First-principles data

P63/mmc Mg(10-11) on P42/mnm V8N(110)
functional: r²SCAN+rVV10
work of separation: 2.49 J/m²
shortest distance across: 2.78 Å
contact potential: -0.00639 eV

ScMoO4 (Pbcn)
functional: r²SCAN+U
highest mode slope: 3.1 cm-1/GPa
highest mode Gruneisen parameter: 0.75
least Gruneisen parameter of modes from 50 cm-1: -4.7
bulk modulus: 184 GPa

Cs2HgBr (Cmcm)
functional: optB88-vdW
density of states within about 0.4 eV of the Fermi level: 0.492 states/eV per atom

La2Ti2O5S2 (I4/mmm)
functional: HSE06
calculated band gap: 2.07 eV

Ca2ZnSi3 (Fmmm)
functional: r2SCAN
mean interband ε2 from 800 to 2500 nm: 15

Li8NbO6 (P-1)
functional: r2SCAN
remark: without LO-TO splitting
top optical phonon: 687 cm-1

Hg3In3As2PSe3 (Cm), +1.5% biaxial strain in the (010) plane
functional: r2SCAN
lowest optical phonon at the zone centre (negative if imaginary): 27.85 cm⁻¹

α-SnO, Va_O-Na_Sn
functional: HSE06
remark: shallow levels aren't counted
only stable charge: 1 e

Nb4N5 (I4/m), at 600 K
functional: r2SCAN
frequency below which heat is carried in 100 nm grains (50%): 122 cm-1
frequency below which heat is carried in 100 nm grains (90%): 245 cm-1

SrMg2Sb2O8 (P-3), on the lattice of SrMg2P2O8
functional: HSE06
calculated band gap: 4.64 eV

Ba4Pt2In3 (C2/m)
functional: r2SCAN
states at the Fermi level: 0.50 per eV per atom

PdTe2 (Pnnm), on the lattice of NiTe2
functional: PBEsol
lowest optical phonon at the zone centre (negative if imaginary): -26.38 cm⁻¹